We ran DFT (r2SCAN) on KAgF4 (space group I4/mcm) and found that its isochoric heat capacity (50 K) is 41.4 J/(mol K), its isochoric heat capacity (100 K) is 78.6 J/(mol K), its isochoric heat capacity (200 K) is 114.0 J/(mol K), its isochoric heat capacity (298 K) is 129.6 J/(mol K), its isochoric heat capacity (600 K) is 143.4 J/(mol K) and its isochoric heat capacity (1000 K) is 147.6 J/(mol K). We ran r²SCAN+rVV10 on Ba2Ca2Sb2O (space group I4/mmm) and found that its isochoric heat capacity (50 K) is 70.0 J/(mol K), its isochoric heat capacity (100 K) is 124.6 J/(mol K), its isochoric heat capacity (200 K) is 157.5 J/(mol K), its isochoric heat capacity (298 K) is 166.6 J/(mol K), its isochoric heat capacity (600 K) is 172.2 J/(mol K) and its isochoric heat capacity (1000 K) is 173.6 J/(mol K). When Ba2ScRuO6 (space group Fm-3m) is calculated with DFT (r2SCAN), the isochoric heat capacity (50 K) is 34 J/(mol K), the isochoric heat capacity (100 K) is 91 J/(mol K), the isochoric heat capacity (200 K) is 167 J/(mol K), the isochoric heat capacity (298 K) is 203 J/(mol K), the isochoric heat capacity (600 K) is 235 J/(mol K) and the isochoric heat capacity (1000 K) is 244 J/(mol K). When KEuMo2O8 (space group P-1) is calculated with DFT (r2SCAN), the isochoric heat capacity (50 K) is 52 J/(mol K), the isochoric heat capacity (100 K) is 119 J/(mol K), the isochoric heat capacity (200 K) is 191 J/(mol K), the isochoric heat capacity (298 K) is 229 J/(mol K), the isochoric heat capacity (600 K) is 275 J/(mol K) and the isochoric heat capacity (1000 K) is 289 J/(mol K). When GdScS3 (space group Pnma) is calculated with DFT (r2SCAN), the isochoric heat capacity (50 K) is 28.5 J/(mol K), the isochoric heat capacity (100 K) is 67.0 J/(mol K), the isochoric heat capacity (200 K) is 103.0 J/(mol K), the isochoric heat capacity (298 K) is 114.0 J/(mol K), the isochoric heat capacity (600 K) is 122.0 J/(mol K) and the isochoric heat capacity (1000 K) is 123.5 J/(mol K). When MnNbO4 (space group C2/m) is calculated with r²SCAN+U, the isochoric heat capacity (50 K) is 13.2 J/(mol K), the isochoric heat capacity (100 K) is 44.4 J/(mol K), the isochoric heat capacity (200 K) is 89.4 J/(mol K), the isochoric heat capacity (298 K) is 112.2 J/(mol K), the isochoric heat capacity (600 K) is 137.4 J/(mol K) and the isochoric heat capacity (1000 K) is 145.2 J/(mol K). We ran r²SCAN+rVV10 on C6H15BrN3NaO3 (space group P31c) and found that its isochoric heat capacity (50 K) is 52 J/(mol K), its isochoric heat capacity (100 K) is 113 J/(mol K), its isochoric heat capacity (200 K) is 200 J/(mol K), its isochoric heat capacity (298 K) is 273 J/(mol K), its isochoric heat capacity (600 K) is 438 J/(mol K) and its isochoric heat capacity (1000 K) is 548 J/(mol K). We ran DFT (r2SCAN) on Sn5O2(PO4)2 (space group P-1) and found that its isochoric heat capacity (50 K) is 88 J/(mol K), its isochoric heat capacity (100 K) is 168 J/(mol K), its isochoric heat capacity (200 K) is 260 J/(mol K), its isochoric heat capacity (298 K) is 313 J/(mol K), its isochoric heat capacity (600 K) is 382 J/(mol K) and its isochoric heat capacity (1000 K) is 408 J/(mol K). We ran r²SCAN+rVV10 on Bi3InTe6 (space group R3m) and found that its isochoric heat capacity (50 K) is 155 J/(mol K), its isochoric heat capacity (100 K) is 217 J/(mol K), its isochoric heat capacity (200 K) is 241 J/(mol K), its isochoric heat capacity (298 K) is 245 J/(mol K), its isochoric heat capacity (600 K) is 248 J/(mol K) and its isochoric heat capacity (1000 K) is 249 J/(mol K). When KGaH4 (space group Pnma) is calculated with DFT (r2SCAN), the isochoric heat capacity (50 K) is 31.8 J/(mol K), the isochoric heat capacity (100 K) is 49.8 J/(mol K), the isochoric heat capacity (200 K) is 69.6 J/(mol K), the isochoric heat capacity (298 K) is 84.0 J/(mol K), the isochoric heat capacity (600 K) is 112.8 J/(mol K) and the isochoric heat capacity (1000 K) is 130.8 J/(mol K). We ran DFT (r2SCAN) on LaCuHf2N4 (space group Cmcm) and found that its isochoric heat capacity (50 K) is 34.4 J/(mol K), its isochoric heat capacity (100 K) is 79.2 J/(mol K), its isochoric heat capacity (200 K) is 133.6 J/(mol K), its isochoric heat capacity (298 K) is 160.8 J/(mol K), its isochoric heat capacity (600 K) is 188.0 J/(mol K) and its isochoric heat capacity (1000 K) is 195.2 J/(mol K). We ran DFT (r2SCAN) on D022 VPd3 and found that its isochoric heat capacity (50 K) is 29.2 J/(mol K), its isochoric heat capacity (100 K) is 66.8 J/(mol K), its isochoric heat capacity (200 K) is 89.6 J/(mol K), its isochoric heat capacity (298 K) is 94.8 J/(mol K), its isochoric heat capacity (600 K) is 98.4 J/(mol K) and its isochoric heat capacity (1000 K) is 99.2 J/(mol K). We ran DFT (r2SCAN) on SrMg2WN4 (space group Pmn21) and found that its isochoric heat capacity (50 K) is 23.2 J/(mol K), its isochoric heat capacity (100 K) is 60.0 J/(mol K), its isochoric heat capacity (200 K) is 116.8 J/(mol K), its isochoric heat capacity (298 K) is 148.0 J/(mol K), its isochoric heat capacity (600 K) is 182.4 J/(mol K) and its isochoric heat capacity (1000 K) is 192.8 J/(mol K). When LaCu3Rh4O12 (space group Im-3) is calculated with DFT (r2SCAN), the isochoric heat capacity (50 K) is 48 J/(mol K), the isochoric heat capacity (100 K) is 150 J/(mol K), the isochoric heat capacity (200 K) is 294 J/(mol K), the isochoric heat capacity (298 K) is 376 J/(mol K), the isochoric heat capacity (600 K) is 462 J/(mol K) and the isochoric heat capacity (1000 K) is 484 J/(mol K). We ran DFT (r2SCAN) on Ba2LaF6 (space group Immm) and found that its isochoric heat capacity (50 K) is 55.8 J/(mol K), its isochoric heat capacity (100 K) is 131.4 J/(mol K), its isochoric heat capacity (200 K) is 190.8 J/(mol K), its isochoric heat capacity (298 K) is 207.9 J/(mol K), its isochoric heat capacity (600 K) is 220.5 J/(mol K) and its isochoric heat capacity (1000 K) is 223.2 J/(mol K). When NaMgF3 (space group Pnma) is calculated with DFT (r2SCAN), the isochoric heat capacity (50 K) is 15.0 J/(mol K), the isochoric heat capacity (100 K) is 47.5 J/(mol K), the isochoric heat capacity (200 K) is 88.5 J/(mol K), the isochoric heat capacity (298 K) is 105.0 J/(mol K), the isochoric heat capacity (600 K) is 119.0 J/(mol K) and the isochoric heat capacity (1000 K) is 122.5 J/(mol K).